DFT results

Q: What does PBEsol give for TaRh2Al3 in P4mm (on the lattice of TaAg2Al3) (remark: doubtful: a control may not isolate what it is meant to, or may not be quite as described)?
A: The ρ × λ parallel to the c axis is 14.24 10⁻¹⁶ Ω m².

Q: What does PBEsol give for CaSn4 in No. 139?
A: The ρ × λ parallel to the c axis is 10.62 10⁻¹⁶ Ω m².

Task: estimate the PBEsol result for CaCu2Pt3 in No. 191.
Answer: ρ × λ parallel to the c axis 15.04 10⁻¹⁶ Ω m², ν_VRH 0.307, longitudinal sound speed in the polycrystalline material 4.529 km/s, vt (polycrystal) 2.389 km/s and elastic Debye temperature θD 311.5 K